DFT results

According to MACE-MPA-0 (machine-learned potential), AgAlCr4S8 in F-43m has a cell volume V of 1040 Å³, a number of formula units Z of 4 and a volume per atom of 18.57 Å³.

According to r2SCAN, CaLuNO in Pmma has a cell volume V (Z = 2) of 128.3 Å³.

At the r2SCAN+D3(BJ) level, C11H24Cl6Ga2Te2 in P-1 shows a cell volume V (90 atoms) of 1166 Å³.

At the MACE-MPA-0 (machine-learned potential) level, NiCuSb2 in P-3m1 shows a cell volume V of 74.91 Å³, a number of atoms in the cell of 4 and a volume per atom of 18.73 Å³.

At the r2SCAN level, B2 ScCd in Pm-3m shows a cell volume V of 43.68 Å³ and a number of formula units Z of 1.

According to MACE-MPA-0 (machine-learned potential), LaY3Ag2 in P4/mmm has a cell volume V of 167.0 Å³ and a number of atoms in the cell of 6.

At the r2SCAN+D4 level, InN in F-43m shows a cell volume V of 124.4 Å³ and a number of formula units Z of 4.

At the HISS level, LaAuZn2Sn in I4mm shows a cell volume V of 221.6 Å³ and a number of formula units Z of 2.

According to r2SCAN+rVV10, SrNi2SiGe in Fmm2 has a cell volume V (Z = 4) of 340.2 Å³.

At the Stillinger-Weber (force field) level, Zn2SSe in P-4m2 shows a cell volume V of 85.91 Å³ and a number of formula units Z of 1.

At the OFR2 level, Y2LaSi6 in P6/mmm shows a cell volume V (Z = 1) of 176.5 Å³ and a volume per atom of 19.61 Å³.

According to r2SCAN, Nb3Ge2 in P63/mcm has a cell volume V (Z = 10) of 839.0 Å³ and a volume per atom of 16.78 Å³.